DFT (r2SCAN) gives Cr4ZrSe8 [P-3m1] (in the Cr4TiSe8 lattice) a magnetization M of 0.88 μB/atom.
r²SCAN+rVV10 predicts that the La2Al2I (10-11) surface [P6_3/mmc] (La termination above Al) has a surface energy σ of 1.16 J m-2.
hybrid DFT (HSE06) predicts that Bi2O2(AsO4) [P21/c] has a largest sphere-integrated O moment magnitude of 0.41 μ_B.
r²SCAN+rVV10 with HSE06 band edges gives the 2D heterostructure WTeSe/zirconium disulfide (remark: this method failed a lab check: barrier for holes) a VBM of ZrS2 relative to WTeSe of -1.49 eV.
r²SCAN shifted to the HSE06 gap predicts that Pb3Zr2TiO9 [P3m1] has a n_⊥c (λ = 589 nm) of 2.46 and a refractive index along the c axis at 589 nm of 2.40.
r²SCAN+rVV10 gives I4/mmm Ca4P2O(110) on Pnma Sb2Se3(100) a separation work of 0.66 J m-2, a smallest cross-interface atomic separation of 2.50 Å and an interface dipole barrier of -2.07 eV.
DFT (r2SCAN) gives the Sr2MnZrS5 (1 3 0) surface [Cmc2_1] (2 S termination above S, from the bulk band edges) a surface ionization potential (IP) of 5.54 eV.
r²SCAN with HSE06 band edges predicts that Fe on Sc's site in ScAlTeO6 [P-31c] has an emission linewidth at 300 K for hole capture by the -1 charge state of 0.59 eV.
r²SCAN+U predicts that Bi2NiO6 [Pnnm] (temp. 300 K) has a 3rd-order/2nd-order force ratio in percent for thermal displacements with classical statistics of 16, a % of heat-carrying phonon scattering from 4ph processes of 4 and a coherences' conductivity κ_C as a percentage of total lattice thermal conductivity of 1.
r²SCAN+rVV10 predicts that C5H4ClNO [Fdd2] has a C 2p PDOS per atom integrated over occupied states of 2.7, an occupied C 2p band center relative to the valence band maximum of -5.09 eV, a H 1s PDOS per atom integrated over occupied states of 0.6, an occupied H 1s band center relative to the valence band maximum of -6.21 eV, an O 2p PDOS per atom integrated over occupied states of 4.7 and an occupied O 2p band center relative to the valence band maximum of -4.55 eV.
r²SCAN+U gives VMoO5 [Cm] (at 300 K) a phonon frequency below which 50% of the heat is carried for a grain size of 100 nm of 92 cm-1 and a phonon frequency below which 90% of the heat is carried for a grain size of 100 nm of 323 cm-1.
DFT (r2SCAN) predicts that Y2FeNi2 [Immm] has an E_f of -0.26 eV per atom.
r²SCAN with HSE06 band edges predicts that the point defect Cl_O in magnesium selenate (MgSeO4) [Cmcm] (8f position, fractional coordinates 0, 0.24, 0.04, with the compound's decomposition products as reservoirs) has a formation energy with the Fermi level at midgap of 3.45 eV.
r²SCAN+U gives CaVF4 [I4_1md] (remark: without LO-TO splitting) a highest optical phonon frequency at Γ of 477 cm-1.
rigid-ion Morse (force field) gives Sr2CoO3 [Immm] (remark: doubtful: it relaxed to a cell whose proportions differ from the given one's by over 8%) a compression modulus of 82 GPa.
r²SCAN + SOC gives valence-band holes in YSc3S6 [P2_1/m] (remark: The undoped crystal's own electrons and holes change the coefficient by 10 μV/K or more up to 10¹⁸ per cm³ at 900 K, and the second set's often at heavier doping and lower temperature too. Those values hang on the gap, and on giving electrons and holes the same relaxation time. r2SCAN usually makes a gap too narrow. HSE06 gives these bands a gap of 1.55 eV) a maximum PF/τ at 300 K of 4.6 ×10¹⁰ W/(m K² s), a maximum PF/τ at 600 K of 10 ×10¹⁰ W/(m K² s) and a maximum PF/τ at 900 K of 15 ×10¹⁰ W/(m K² s).